First-principles data

When titanium niobium nitride (TiNbN) (P4/nmm) is calculated with PET-OMat-S (machine-learned potential), the unit cell volume (Z = 2) is 77.66 Å³ and the volume per atom is 12.94 Å³.